Simulation summary

Crystal, Space group, Theory, Unit cell volume (Z = 2) [Å³]
orthorhombic Ag2PbTe3, Imm2, DFT-LDA, 391.0